At the PBE+U level, Ag2Mn2B2O7 (space group P-31c) shows a volume of the unit cell of 346.6 Å³ and a number of atoms in the cell of 26.

At the PBEsol level, CsPdTe (space group Pnma) shows a cell volume of 420.7 Å³ and a number of atoms in the cell of 12.

At the r2SCAN level, Au$_5$AlSn (space group C2/c) shows a cell volume of 550.5 Å³ and a number of atoms in the cell of 28.

At the r²SCAN+U level, copper metaborate (CuB2O4) (space group R-3) shows a unit-cell volume (hexagonal axes) of 1046 Å³, a number of atoms in the cell of 126 and a volume per atom of 8.300 Å³.